formula	space group	method	remark	result
Mg11CdZn12O24	P-3m1	r2SCAN+rVV10	-	unit-cell volume 460.3 Å³; number of formula units Z 1
tetragonal Ti<sub>3</sub>Fe<sub>4</sub>Ga	P4/mmm	WC	-	cell volume V 98.41 Å³; number of formula units Z 1; volume per atom 12.30 Å³
AgCd2GaSe2S2	Fmm2	r2SCAN+rVV10	-	conventional cell volume 789.8 Å³; number of formula units Z 4
tetragonal TiMoN	P4/nmm	r²SCAN	-	unit-cell volume (6 atoms) 70.74 Å³; volume per atom 11.79 Å³
tetragonal AgHg<sub>2</sub>GaS<sub>4</sub>	I-42m	HSE	-	unit cell volume (16 atoms) 381.4 Å³
tetragonal LaPt<sub>2</sub>In<sub>2</sub>B	P4/mmm	SOGGA	-	unit cell volume (6 atoms) 114.2 Å³
tetragonal Rb<sub>2</sub>SrPa<sub>2</sub>O<sub>7</sub>	I4/mmm	r²SCAN	-	conventional cell volume 440.9 Å³; number of atoms in the cell 24
Bi2TeSe	P3m1	revPBE+D3(BJ)	-	cell volume V 366.3 Å³; number of formula units Z 3
orthorhombic As₄Br₄Cd₅Hg₃	Pmm2	r2SCAN+rVV10	-	unit-cell volume 481.8 Å³; number of atoms in the cell 16; volume per atom 30.11 Å³
NaHSO4·H2O	Cc	r2SCAN+rVV10	-	conventional cell volume (Z = 4) 413.6 Å³
SrPt2Ge2	I4/mmm	r²SCAN	-	unit cell volume 200.8 Å³; number of atoms in the cell 10
Ti3Ru3IrPt2Sn3	Imm2	HSEsol	-	conventional cell volume (Z = 2) 366.2 Å³; volume per atom 15.26 Å³
beta-Nb<sub>2</sub>N	-	GGA-PBEsol	-	volume of the unit cell 118.8 Å³; number of atoms in the cell 9
monoclinic K<sub>3</sub>Ag<sub>2</sub>AuCl<sub>6</sub>	C2/m	GGA-PBEsol	-	unit-cell volume (Z = 2) 889.5 Å³
orthorhombic U<sub>2</sub>ReB<sub>6</sub>	Pbam	r²SCAN	-	cell volume V 387.0 Å³; number of formula units Z 4
orthorhombic Cu<sub>2</sub>CoPtAl<sub>4</sub>	Cmmm	MACE-MPA-0 (machine-learned potential)	doubtful: it relaxed to a cell whose proportions differ from the given one's by over 8%	unit-cell volume 208.8 Å³; number of atoms in the cell 16
monoclinic Cu<sub>3</sub>Ga<sub>2</sub>Sb<sub>3</sub>	P2<sub>1</sub>/c	r2SCAN+rVV10	-	unit cell volume 1356 Å³; number of formula units Z 8; volume per atom 21.19 Å³
orthorhombic LiAlH<sub>4</sub>	Cmmm	r²SCAN	-	cell volume V (Z = 2) 103.0 Å³
cubic FrAt	Pm-3m	r2SCAN+rVV10	-	conventional cell volume 104.5 Å³; number of atoms in the cell 2; volume per atom 52.23 Å³
chalcopyrite BeCN<sub>2</sub>	-	r²SCAN	-	volume of the conventional unit cell 97.61 Å³; number of atoms in the cell 16; volume per atom 6.101 Å³
trigonal Ru<sub>3</sub>Ge<sub>2</sub>	P-3m1	GGA-PBEsol	-	cell volume (Z = 1) 74.13 Å³; volume per atom 14.83 Å³
Ga2TaO5	Pc	r²SCAN	-	cell volume 753.9 Å³; number of atoms in the cell 64
Ge2Sb2S5	Cm	GGA-PBEsol	-	unit-cell volume 402.2 Å³; number of formula units Z 2
monoclinic V<sub>3</sub>O<sub>5</sub>F	P2/m	r2SCAN+U	-	cell volume V 184.3 Å³; number of formula units Z 2; volume per atom 10.24 Å³
GdAgSi	P-6m2	r²SCAN	-	conventional cell volume 62.70 Å³; number of formula units Z 1
rhombohedral HgO	R-3c	r2SCAN+rVV10	-	volume of the conventional unit cell (hexagonal axes) 662.8 Å³; number of atoms in the cell 36
Bh-ordered CoPt	-	r²SCAN	-	conventional cell volume (2 atoms) 26.74 Å³; volume per atom 13.37 Å³
monoclinic Fe<sub>2</sub>Cr<sub>2</sub>O<sub>9</sub>	C2/c	r2SCAN+U+rVV10	-	unit-cell volume 856.4 Å³; number of atoms in the cell 52
rhombohedral Mn<sub>3</sub>Sn<sub>2</sub>S<sub>2</sub>	R-3m	SCAN	doubtful: it relaxed to a cell whose proportions differ from the given one's by over 8%	conventional cell volume (hexagonal axes) 397.4 Å³; number of formula units Z 3
orthorhombic ordered Sn<sub>0.375</sub>Si<sub>0.625</sub>	Pmm2	r2SCAN+SOC	-	unit cell volume 201.1 Å³; number of atoms in the cell 8; volume per atom 25.14 Å³
tetragonal CaLaS<sub>2</sub>	P4/mmm	LAK	-	cell volume 100.7 Å³; number of formula units Z 1; volume per atom 25.18 Å³
Cu3O2F2	P21/c	r²SCAN	-	volume of the unit cell (Z = 2) 159.6 Å³; volume per atom 11.40 Å³